DFT results

Task: estimate the HSE06 hybrid DFT result for Pb3SrTa2Se9 in P-3m1.
Answer: unit cell volume 472.3 Å³ and number of formula units Z 1

Q: What does r2SCAN meta-GGA give for Sr2LaPt in Pnma?
A: The volume of the conventional unit cell (Z = 4) is 589.4 Å³.